First-principles data

When Ti10SiO22 (C2) is calculated with r2SCANh, the unit cell volume is 727.3 Å³, the number of formula units Z is 2 and the volume per atom is 11.02 Å³.

When AgZn2Sn (F-43m) is calculated with MACE-MPA-0 (machine-learned potential), the unit cell volume is 312.6 Å³, the number of atoms in the cell is 16 and the volume per atom is 19.54 Å³.

When SrCa2O3 (P-3m1) is calculated with r²SCAN, the unit cell volume is 89.10 Å³ and the number of atoms in the cell is 6.

We ran PET-OMat-S (machine-learned potential) on Sc2GaN3 (P-3m1) and found that its unit cell volume is 131.5 Å³ and its number of formula units Z is 2.

When Ni3Pd3Sn2 (Pm) is calculated with PET-OMat-S (machine-learned potential), the unit cell volume is 118.2 Å³, the number of formula units Z is 1 and the volume per atom is 14.78 Å³.

When Pt7Pd (Fm-3m) is calculated with GFN1-xTB (tight binding), the unit cell volume is 547.9 Å³ and the number of formula units Z is 4.

When Zn2SSe (Cm) is calculated with PET-OMAD-S (machine-learned potential), the unit cell volume is 498.1 Å³ and the number of formula units Z is 6.

We ran PBEsol on CsCu2I3 (Cmcm) and found that its unit cell volume (24 atoms) is 833.0 Å³ and its volume per atom is 34.71 Å³.